First-principles data

With r2SCAN meta-GGA, we obtain for Ca₂Ni₃Ir in R3̄m a calculated bandgap of 0.0 eV. Calculations on ScCrB4 in Pbam with r2SCAN meta-GGA (remark: metallic, and in good metals electrons carry most of the heat) yield a bulk-to-shear modulus ratio of 1.01, a longitudinal acoustic velocity of 10.8 km s⁻¹, a S-wave velocity V_S of 7.05 km s⁻¹, an average elastic wave velocity v_m of 7.73 km s⁻¹, a θ_D of 1107 K and a theoretical minimum κ_L of 3.2 W/m-K. Calculations on the (100) surface of NiAuSn3 in P21/c (13.1 Å film) with r2SCAN meta-GGA yield a surface energy γ of 0.4 J m⁻². With r2SCAN+rVV10, we obtain for Ra₆Te₅S in C2/m a ΔH_f of -2.0 eV atom⁻¹. Calculations on Pd6Cu2Sb in C2/m with r2SCAN meta-GGA yield a volume per atom of 15 A^3/atom. Calculations on Li₂Ca₂PAs in P6̄m2 with r2SCAN+D3(BJ) yield a direction-averaged hole mass m_h (harmonic mean) of 0.281 m0. With r2SCAN+rVV10 shifted to the HSE06 gap, we obtain for C₁₃H₁₂N₄O in P2₁ an E_onset (direct absorption, α = 1/μm) of 4.61 eV, a calculated absorption edge offset above E_g of 0.06 eV, an E_onset (direct absorption, α = 10/μm) of 4.63 eV, a direct absorption coefficient at 589 nm of 0.00 per μm and an ideal solar cell efficiency for a 0.5 μm thick absorber with direct absorption only of 0.0 %. Calculations on the (010) surface of In₂Al₂PSb₃ in Cm (d_slab = 10.9 Å) with r2SCAN meta-GGA yield a surface IP of 5.1 eV.